Calculations on Sr6Pd3Pt (P2_1/m) with r2SCAN yield a Fermi-level density of states g(EF) in the presence of SOC of 0.41 per eV per atom.